Simulation summary

orthorhombic GdScO$_3$(001) slab, terminated by 2 O over O | r²SCAN | magnetization integrated within the sphere around each topmost Gd atom: 6.82 Bohr magnetons
strontium cobalt tungstate (P-1, #2), (1-10) slab, half a layer of Co termination above SrO2 | r²SCAN+U | magnetization integrated within the sphere around each topmost Co atom: 2.34 Bohr magnetons
NpCu$_4$Al$_8$(110) slab (No. 139), terminated by a half-occupied layer of Cu over 2 Al | r²SCAN | magnetization integrated within the sphere around each topmost Np atom: 3.48 Bohr magnetons
SrCo$_2$GeN(100) slab (No. 63), terminated by SrCo$_2$GeN over SrCo$_2$GeN | r²SCAN | magnetization integrated within the sphere around each topmost Co atom: 1.34 Bohr magnetons